DFT results

ZnBeTe<sub>2</sub> (Pmc2<sub>1</sub>) by r2SCAN meta-GGA -> refractive indices for light polarised (along a) 2.676, refractive indices for light polarised (along b) 2.697, refractive indices for light polarised (along c) 2.723
CdZnSi<sub>2</sub>P<sub>4</sub> (I-4) by r2SCAN meta-GGA -> refractive indices for light polarised (across c) 3.105, refractive indices for light polarised (along c) 3.098
TlZnAsO<sub>4</sub> (P2<sub>1</sub>) by r2SCAN meta-GGA -> refractive indices for light polarised (at θ = 42° from z and φ = 180° from x) 1.877, refractive indices for light polarised (at θ = 48° from z and φ = 0° from x) 1.883, refractive indices for light polarised (along b) 1.885